{"compound": "Rb", "space_group": "Im-3m", "method": "DFT-LDA", "conventional cell volume [Å³]": 158.2, "number of atoms in the cell": 2}